Hg2Zn8S2Te3Se5 (space group C2, monoclinic)
functional: r2SCAN
unit cell volume: 998.0 Å³
number of formula units Z: 2
volume per atom: 24.95 Å³

InAl2Sb3 (space group P1)
functional: r2SCAN+D3(BJ)-ATM
cell volume: 370.4 Å³
number of atoms in the cell: 12

Y2Cu2Ga (space group C2/c)
functional: r2SCAN
unit cell volume: 390.8 Å³
number of formula units Z: 4

HfTiN (space group P2/m, monoclinic)
functional: HSE06
conventional cell volume: 83.35 Å³
number of atoms in the cell: 6

Hf2RhCu (space group P4/mmm, tetragonal)
functional: PBEsol
unit cell volume: 66.49 Å³
number of formula units Z: 1

Rb3Ag2PdF9 (space group P-3m1)
functional: r2SCAN
volume of the conventional unit cell: 246.2 Å³
number of formula units Z: 1

ScTi15O32 (space group Amm2, orthorhombic)
functional: r2SCAN+U
conventional cell volume (Z = 2): 1113 Å³

U2PtAl3 (space group P6_3/mmc, hexagonal)
functional: r2SCAN
unit cell volume (12 atoms): 223.7 Å³
volume per atom: 18.64 Å³

BeAg2GeSe4 (space group I-4, tetragonal)
functional: SCAN+rVV10
cell volume: 361.9 Å³
number of formula units Z: 2

PbZnSSe (space group P4/mmm, tetragonal)
functional: r2SCAN
unit-cell volume (Z = 1): 92.18 Å³

RbKCuCl4 (space group P2_1/m, monoclinic)
functional: r2SCAN+rVV10
cell volume (14 atoms): 383.2 Å³
volume per atom: 27.37 Å³

HfSeTe (space group C2/m, monoclinic)
functional: rev-vdW-DF2
cell volume V: 339.8 Å³
number of formula units Z: 4

RbAgSi2 (space group P4/mmm, tetragonal)
functional: SevenNet-0 (machine-learned potential)
remark: doubtful: it relaxed to a cell whose proportions differ from the given one's by over 8%
volume of the conventional unit cell: 159.1 Å³
number of formula units Z: 1
volume per atom: 39.78 Å³

Cd5S4Se (space group R-3m, rhombohedral)
functional: PBEsol
volume of the unit cell (hexagonal axes): 604.9 Å³
number of atoms in the cell: 30

Mn4Fe8CoNi3 (space group I4mm, tetragonal)
functional: r2SCAN
cell volume V: 384.6 Å³
number of formula units Z: 2

WC-type zirconium monosulfide
functional: PBEsol
volume of the unit cell (2 atoms): 34.55 Å³

K9Ta10O30 (space group P-1, triclinic)
functional: r2SCAN
volume of the unit cell (49 atoms): 632.6 Å³

Ga2F3 (space group C2/m, monoclinic)
functional: HSE06
unit cell volume: 295.6 Å³
number of atoms in the cell: 20

Ni6Ge2Si (space group P-6)
functional: PBEsol
cell volume V: 101.4 Å³
number of formula units Z: 1

WSe3 (space group Pm-3m)
functional: PBE
cell volume V: 120.7 Å³
number of formula units Z: 1

Hf4SiN3 (space group P6_3/mmc, hexagonal)
functional: r2SCAN
cell volume V: 210.9 Å³
number of formula units Z: 2

Eu2NiWO6 (space group I4/m, tetragonal)
functional: r2SCAN
volume of the unit cell (Z = 2): 241.2 Å³

TaGa2Al (space group I4/mmm, tetragonal)
functional: r2SCAN
unit cell volume: 123.7 Å³
number of formula units Z: 2

Hf4Zr2CS5 (space group Cm)
functional: r2SCAN
volume of the unit cell: 404.1 Å³
number of formula units Z: 2

B2 PdCu
functional: r2SCAN+SOC
volume of the unit cell (2 atoms): 26.46 Å³

SnSi4Ge5 (space group I-4, tetragonal)
functional: PET-OMat-S (machine-learned potential)
volume of the conventional unit cell: 465.0 Å³
number of atoms in the cell: 20
volume per atom: 23.25 Å³

PdHf2 (space group Fm-3m, cubic)
functional: PET-MAD-S 1.6 (machine-learned potential)
volume of the unit cell: 262.0 Å³
number of atoms in the cell: 12

BaCu2GeS4 (space group P3_121, trigonal)
functional: PBE+D3
unit cell volume (Z = 3): 509.0 Å³

KMg2V4Si8O24 (space group C2/m)
functional: r2SCAN
cell volume: 927.4 Å³
number of atoms in the cell: 78

BaAu2Te2 (space group P-3m1, trigonal)
functional: LDA
cell volume (Z = 1): 144.4 Å³

Hg2Zn3Se3Te2 (space group Cm, monoclinic)
functional: HSE06
unit cell volume: 555.0 Å³
number of formula units Z: 2
volume per atom: 27.75 Å³

Sc6O (space group P-31m, trigonal)
functional: r2SCAN
cell volume: 147.7 Å³
number of atoms in the cell: 7